Simulation summary

Task: estimate the DFT (PBE) result for PdPt3 (Pm-3m).
Answer: unit cell volume 61.89 Å³, number of atoms in the cell 4 and volume per atom 15.47 Å³

Q: What does r²SCAN+rVV10 give for Sc2I3Br (C2/m)?
A: The volume of the unit cell is 774.0 Å³ and the number of formula units Z is 4.

Task: estimate the optB88-vdW result for zinc blende indium nitride.
Answer: unit cell volume (8 atoms) 131.4 Å³ and volume per atom 16.43 Å³

Q: What does r2SCAN meta-GGA give for Cs2MnS2 (cesium manganese sulfide) (Ibam)?
A: The cell volume V (Z = 4) is 669.2 Å³.

Q: What does DFT (PBE) give for CoNiGeSi (P21)?
A: The volume of the unit cell is 95.60 Å³, the number of formula units Z is 2 and the volume per atom is 11.95 Å³.

Q: What does r2SCAN meta-GGA give for Rb2LiAlF6 (Fm-3m)?
A: The cell volume V (40 atoms) is 526.4 Å³.

Q: What does r2SCAN meta-GGA give for KBiN2 (potassium bismuth nitride) (Fd-3m)?
A: The conventional cell volume is 854.2 Å³ and the number of atoms in the cell is 32.

Q: What does r²SCAN+rVV10 give for MnTa7Nb8S8 (manganese tantalum niobium sulfide) (P4mm)?
A: The unit-cell volume is 403.2 Å³ and the number of formula units Z is 1.

Task: estimate the HSE06 hybrid DFT result for PbMgAsO4F (C2/c).
Answer: volume of the conventional unit cell 429.3 Å³ and number of atoms in the cell 32

Q: What does SevenNet-0 (machine-learned potential) give for nantokite (copper(I) chloride)?
A: The conventional cell volume is 158.6 Å³ and the number of atoms in the cell is 8.

Task: estimate the PET-MAD-S 1.6 (machine-learned potential) result for the Pd-Au-Al compound PdAuAl2 (P4/mmm).
Answer: cell volume V 60.17 Å³ and number of atoms in the cell 4

Task: estimate the r2SCAN meta-GGA result for Sr3MgZrO6 (strontium magnesium zirconium oxide) (R-3c).
Answer: conventional cell volume (hexagonal axes, Z = 6) 915.4 Å³

Q: What does DFT-LDA give for GeSi3 (P3m1)?
A: The unit cell volume is 81.22 Å³ and the number of formula units Z is 1.

Q: What does DFT (PBEsol) give for the K-Rb-Sr-Bi compound KRbSr2Bi2 (P4mm)?
A: The unit cell volume is 273.0 Å³ and the number of formula units Z is 1.

Q: What does r²SCAN+D4 give for lanthanum oxyhydroxide (P63mc)?
A: The volume of the unit cell is 99.04 Å³, the number of formula units Z is 2 and the volume per atom is 12.38 Å³.

Q: What does PBE+D3 give for Al2PbGeI2 (P3m1)?
A: The cell volume V is 175.3 Å³, the number of formula units Z is 1 and the volume per atom is 29.21 Å³.

Task: estimate the r2SCAN meta-GGA result for the Mg-In-Sn compound Mg5InSn4 (P4/mmm).
Answer: unit-cell volume 235.9 Å³ and number of atoms in the cell 10

Q: What does HSE06 hybrid DFT give for indium sulfide (Cm)?
A: The cell volume is 621.0 Å³ and the number of formula units Z is 4.

Q: What does DFT (PBE) give for NiAs-type platinum monobismuthide?
A: The volume of the unit cell is 95.64 Å³ and the number of atoms in the cell is 4.

Task: estimate the HSE06+D3 result for Zr2Te3Cl8 (C2).
Answer: cell volume V (26 atoms) 797.2 Å³

Task: estimate the DFT (PBEsol) result for In2P3 (C2/m).
Answer: unit cell volume 452.0 Å³ and number of atoms in the cell 20

Task: estimate the PET-OMAD-S (machine-learned potential) result for the Ru-Rh-Al compound Ru2RhAl3 (P-3m1).
Answer: unit cell volume 78.58 Å³ and number of atoms in the cell 6

Task: estimate the r²SCAN+D4 result for stishovite (SiO2) (P42/mnm).
Answer: volume of the conventional unit cell (Z = 2) 46.44 Å³

Q: What does DFT (PBEsol) give for Er2SbSe (R-3m)?
A: The volume of the unit cell (hexagonal axes, Z = 3) is 317.7 Å³.